DFT results

Crystal; Space group; Method; Result
NaInTe; Cmcm; r2SCAN+rVV10; "mean Na Bader volume 10.7 Å^3; mean In Bader volume 30.1 Å^3; mean Te Bader volume 53.2 Å^3"
MnSc2CrO6; P21/c; r2SCAN+U; "mean Cr Bader volume 7.5 Å^3; mean Mn Bader volume 7.9 Å^3; mean Sc Bader volume 8.5 Å^3; mean O Bader volume 11.8 Å^3"
Y4AuCSb; Cmcm; r2SCAN; "mean Y Bader volume 17.0 Å^3; mean Au Bader volume 43.5 Å^3; mean C Bader volume 18.1 Å^3; mean Sb Bader volume 44.5 Å^3"
NaHfVSe4; Cm; r2SCAN+rVV10; "mean Na Bader volume 10.0 Å^3; mean Hf Bader volume 12.9 Å^3; mean V Bader volume 10.8 Å^3; mean Se Bader volume 33.6 Å^3"
LaAgAu2; Pmmn; r2SCAN; "mean La Bader volume 20.8 Å^3; mean Ag Bader volume 20.2 Å^3; mean Au Bader volume 24.9 Å^3"
Mo2CrGa; Ama2; r2SCAN; "mean Mo Bader volume 15.8 Å^3; mean Cr Bader volume 11.7 Å^3; mean Ga Bader volume 14.0 Å^3"
TiV7; R-3m; r2SCAN; "mean Ti Bader volume 11.9 Å^3; mean V Bader volume 14.4 Å^3"
CsRb2Bi2Cl9; P-3m1; r2SCAN+rVV10; "mean Cs Bader volume 39.5 Å^3; mean Rb Bader volume 31.2 Å^3; mean Bi Bader volume 19.7 Å^3; mean Cl Bader volume 34.3 Å^3"